DFT results

[r²SCAN] CrVZr (Imma, No. 74): shear modulus μ = 24.2 GPa, Young's modulus = 67.2 GPa, Poisson's coefficient ν = 0.39, mass per unit volume = 6.52 g/cm³, incompressibility K = 99.4 GPa, elastic anisotropy (universal index) = 0.68
[r²SCAN] PtRhFeW (I-4m2, No. 119): shear modulus μ = 137 GPa, Young's modulus = 351 GPa, Poisson's coefficient ν = 0.28, mass per unit volume = 15.8 g/cm³, incompressibility K = 272 GPa, elastic anisotropy (universal index) = 1.0
[r²SCAN] La6Ge3N2 (I4/mmm, No. 139): shear modulus μ = 29.1 GPa, Young's modulus = 75.6 GPa, Poisson's coefficient ν = 0.30, mass per unit volume = 5.97 g/cm³, incompressibility K = 63.3 GPa, elastic anisotropy (universal index) = 0.71
[r2SCAN+rVV10] AgYSrTe3 (Cmcm, No. 63): shear modulus μ = 13.7 GPa, Young's modulus = 36.9 GPa, Poisson's coefficient ν = 0.35, mass per unit volume = 6.04 g/cm³, incompressibility K = 41.6 GPa, elastic anisotropy (universal index) = 12
[r2SCAN+U] CrIn2F6 (P-1, No. 2): shear modulus μ = 18.4 GPa, Young's modulus = 46.6 GPa, Poisson's coefficient ν = 0.27, mass per unit volume = 4.79 g/cm³, incompressibility K = 31.2 GPa, elastic anisotropy (universal index) = 1.4
[r²SCAN] V11Ti2Ga11O48 (P1, No. 1): shear modulus μ = 76 GPa, Young's modulus = 199 GPa
[r²SCAN] Hf3TaOs2N (Fd-3m): shear modulus μ = 126 GPa, Young's modulus = 322 GPa
[r²SCAN] Pt7MnGe2 (I4/mmm, No. 139): shear modulus μ = 63 GPa, Young's modulus = 171 GPa
[r²SCAN] Zr5Mn4Fe (P4/mmm): shear modulus μ = 31.7 GPa, Young's modulus = 84.1 GPa, Poisson's coefficient ν = 0.33, mass per unit volume = 6.54 g/cm³, incompressibility K = 79.3 GPa, elastic anisotropy (universal index) = 0.96
[r²SCAN] Al6Ga2Mg (C2/m, No. 12): shear modulus μ = 28.4 GPa, Young's modulus = 75.8 GPa, Poisson's coefficient ν = 0.33, mass per unit volume = 3.60 g/cm³, incompressibility K = 76.2 GPa, elastic anisotropy (universal index) = 0.16
[r²SCAN] InCuPtTi (F-43m, No. 216): shear modulus μ = 30.9 GPa, Young's modulus = 87.3 GPa, Poisson's coefficient ν = 0.41, mass per unit volume = 11.1 g/cm³, incompressibility K = 163 GPa, elastic anisotropy (universal index) = 16
[r²SCAN] La3MgIn2 (P-3m1): shear modulus μ = 22.1 GPa, Young's modulus = 57.0 GPa, Poisson's coefficient ν = 0.29, mass per unit volume = 5.96 g/cm³, incompressibility K = 45.3 GPa, elastic anisotropy (universal index) = 2.8
[r²SCAN] Mo2CuGa5 (P-4m2): shear modulus μ = 100 GPa, Young's modulus = 249 GPa, Poisson's coefficient ν = 0.24, mass per unit volume = 8.67 g/cm³, incompressibility K = 160 GPa, elastic anisotropy (universal index) = 0.30
[r²SCAN] BeCdSe2 (Pna21, No. 33): shear modulus μ = 29.1 GPa, Young's modulus = 75.8 GPa, Poisson's coefficient ν = 0.30, mass per unit volume = 5.22 g/cm³, incompressibility K = 63.5 GPa, elastic anisotropy (universal index) = 0.18
[r²SCAN] Ti3Ru2Rh (P4/mmm): shear modulus μ = 93.5 GPa, Young's modulus = 246 GPa, Poisson's coefficient ν = 0.32, mass per unit volume = 8.56 g/cm³, incompressibility K = 222 GPa, elastic anisotropy (universal index) = 0.12
[r²SCAN] Ga4Re24Ti (I-43m, No. 217): shear modulus μ = 80 GPa, Young's modulus = 222 GPa